Calculated properties

HSE06 predicts that Ba3 F3 N1 (space group #11) has a unit cell volume (Z = 2) of 320.9 Å³.
PBEsol predicts that Mo2 Si4 V1 Zr1 (space group #25) has a unit cell volume of 118.3 Å³, a number of atoms in the cell of 8 and a volume per atom of 14.78 Å³.